## CuTaO3F (space group #2)
r2SCAN+U results
mean field temperature: 26 K
Curie Weiss temperature: 12 K
magnon bandwidth: 23 meV
fastest magnon speed: 3.7 km/s
slowest magnon speed: 0.21 km/s